Calculated properties

According to MACE-MPA-0 (machine-learned potential), orthorhombic Ni3CuAl2 (Cmmm) has a unit-cell volume of 141.5 Å³ and a number of atoms in the cell of 12.
At the hybrid DFT (HSE06) level, monoclinic SrMg2(PO4)2 (P21/c) shows a unit-cell volume of 725.9 Å³ and a number of formula units Z of 4.
According to DFT (r2SCAN), tetragonal RuRh4Al5 (P4/mmm) has a unit-cell volume of 132.0 Å³ and a number of atoms in the cell of 10.
According to DFT (r2SCAN), tetragonal Ca4GeSi3N8 (P-4) has a unit-cell volume (16 atoms) of 196.5 Å³.
At the DFT (PBE) level, TiRuO3 (Cc) shows a unit-cell volume of 208.0 Å³, a number of atoms in the cell of 20 and a volume per atom of 10.40 Å³.
According to DFT (r2SCAN), monoclinic RbNaAg2Se2Te4 (C2) has a unit-cell volume (20 atoms) of 641.9 Å³.
According to DFT (r2SCAN), tetragonal Mo3Mn5 (P4/mmm) (remark: doubtful) has a unit-cell volume of 116.3 Å³ and a number of formula units Z of 1.
According to r2SCANh, K2W2O7 (P21/c) has a unit-cell volume of 318.8 Å³, a number of formula units Z of 2 and a volume per atom of 14.49 Å³.
At the PBE0 level, tetragonal CsCuF4 (I4/mcm) shows a unit-cell volume (Z = 4) of 499.2 Å³.
At the MACE-MPA-0 (machine-learned potential) level, rhombohedral CaLa2YIn8 (R3m) shows a unit-cell volume (hexagonal axes, Z = 3) of 973.9 Å³ and a volume per atom of 27.05 Å³.
According to PET-OMAD-S (machine-learned potential), monoclinic W2TaSi3 (Cm) has a unit-cell volume (Z = 2) of 176.0 Å³.
At the r2SCAN+rVV10 level, monoclinic Na2USb2S6 (C2/m) shows a unit-cell volume (22 atoms) of 543.8 Å³ and a volume per atom of 24.72 Å³.
According to PET-OMat-S (machine-learned potential), rhombohedral Cd5S2Se2Te (R-3m) has a unit-cell volume (hexagonal axes) of 704.6 Å³, a number of formula units Z of 3 and a volume per atom of 23.49 Å³.
According to r2SCAN+rVV10, Ti3Ga (Cmcm) has a unit-cell volume of 256.2 Å³, a number of atoms in the cell of 16 and a volume per atom of 16.01 Å³.
According to r2SCAN+D4, monoclinic SbSeCl (P21/m) has a unit-cell volume (Z = 2) of 183.9 Å³.
At the rVV10 level, Ti2CS2 (I4/mmm) shows a unit-cell volume (10 atoms) of 179.4 Å³.
At the r2SCAN+rVV10 level, NiScGa2S5 (P3m1) shows a unit-cell volume (9 atoms) of 177.8 Å³ and a volume per atom of 19.75 Å³.
According to DFT (r2SCAN), tetragonal ZrNbMn2 (P4/mmm) has a unit-cell volume (Z = 1) of 69.60 Å³.
According to DFT (PBE), hexagonal Sc5Pb3 (P63/mcm) has a unit-cell volume of 393.6 Å³, a number of atoms in the cell of 16 and a volume per atom of 24.60 Å³.
According to DFT (PBE), HfTiS4 (P21/m) has a unit-cell volume of 225.8 Å³ and a number of formula units Z of 2.
According to PET-MAD-S 1.6 (machine-learned potential), rhombohedral Pb3CdS2Se2 (R3m) has a unit-cell volume (hexagonal axes, Z = 3) of 632.1 Å³ and a volume per atom of 26.34 Å³.
At the r2SCAN+rVV10 level, tetragonal Cu2MgBr4 (I-42m) shows a unit-cell volume of 354.1 Å³ and a number of formula units Z of 2.
According to DFT (r2SCAN), hcp Fe has a unit-cell volume (2 atoms) of 24.34 Å³.
According to MACE-MPA-0 (machine-learned potential), orthorhombic HfTi2Fe (Immm) has a unit-cell volume of 128.5 Å³, a number of atoms in the cell of 8 and a volume per atom of 16.06 Å³.